[RPBE] Y6N5F (C2/m), (131) surface: adsorption energy of whole N2 in RPBE = -0.43 eV